crystal & symmetry & functional & remark & total magnetization per formula unit [Bohr magnetons] \\
\hline
As3 Ca1 Cu4 & P4/mmm & r2SCAN meta-GGA & - & 0.00 \\
Ag1 F6 Fe1 Pb1 & P$\bar{3}$1c & PBE+U & - & 0.00 \\
Ir3Co2 & I4/mmm & DFT (PBEsol) & doubtful: two programs disagree under PBEsol; another spin order may be lower & 2.00 \\
Co4 Cu3 & I4/mmm & r²SCAN+SOC & another spin order may be lower & 7.22 \\